First-principles data

* WSb14O24 (P1): HSE06 computed band gap 4.16 eV
* palmierite-type K2Sr(SO4)2: r2SCAN computed band gap 6.83 eV
* Cd3Se2S (Cmc21): HSE06 computed band gap 1.78 eV
* Sc6AuIn3 (P21/m): r2SCAN computed band gap 0.00 eV
* Mg3Sc4Rh (P4/mmm): optB88-vdW computed band gap 0.00 eV
* Y2RuIn3(10-10) surface (P63/mmc), 15.0 Å slab: PBEsol computed band gap 0.00 eV
* Sc2Te3 (Immm): r²SCAN+rVV10 computed band gap 0.24 eV
* ScPd6Pb2 (P-62m): HSE06 computed band gap 0.00 eV